r²SCAN gives CaAgVO4 (Pnma) (at 300 K) a median speed (heat carriers) of 2.0 km/s.

PET-OMat-S (machine-learned potential) gives ScAuAg (P4/nmm, #129) an elastic constant C44 of 49.31 GPa and a Poisson's ratio (Hill average) of 0.310.

r²SCAN gives 6H-Ba3ZnRu2O9 an energy above hull of 0.0 meV/atom, a cohesive energy of 5.18 eV/atom and a density of 6.66 g/cm³.

r2SCAN+U predicts that Sr2TiVO6 (C2/m) has a volume of 11.7 Å³ per atom.

r2SCAN+rVV10 predicts that UH2Cl2 (R-3m, #166) has a site moments (U) of 1.58 μB.

r²SCAN predicts that CaSi4O9 (C2/m) has an energy of formation of -3.04 eV per atom.

r²SCAN gives TiMoN (I41md) (-1% uniaxial strain along [110]) a volume of 12.0 Å³ per atom.

r2SCAN+rVV10 with HSE06 band edges predicts that Te on As's site in LaAs2 (P21/c) (site 4e at 0.46 0.15 0.67) has a transition level above valence band (+1/0) of 0.26 eV, a transition level below conduction band (+1/0) of 0.14 eV, a transition level above valence band (0/-1) of 0.26 eV and a transition level below conduction band (0/-1) of 0.14 eV.

r2SCAN+rVV10 predicts that Hg2TeSe (R3m, #160) has a permittivity at 633 nm (ε1) of 11 and a permittivity at 633 nm (ε2) of 10.

r2SCAN+rVV10 predicts that YSe2S (Cmcm) has a plasma frequency of 7.11 eV, a rms Fermi velocity of 17.0 ×10⁵ m/s, a resistivity times mean free path of 16.5 ×10⁻¹⁶ Ω m², a lowest plasma frequency of 0.31 eV, a highest plasma frequency of 8.73 eV and a resistivity times mean free path along best axis of 11.0 ×10⁻¹⁶ Ω m².

r²SCAN gives Ba3RhO5 (P4/mbm, #127) a net moment of 0.33 μB per atom.

r²SCAN gives Ti5Zn (P-62m) a unscreened plasma energy of free electrons of 1.62 eV, a least unscreened plasma energy over polarisations of 1.40 eV, a lowest plasmon of 15.66 eV, a plasmonic quality −ε1/ε2 at 633 nm of 0.13, a sunlight absorbed by an opaque piece of 39 % and a daylight through a 10 nm film of 19 %.